r²SCAN predicts that ordered NaLaSe0.5S1.5 in #8 has an average distance from Se to its 6 nearest neighbors of 3.017 angstrom and an average distance from S to its 6 nearest neighbors of 2.963 angstrom.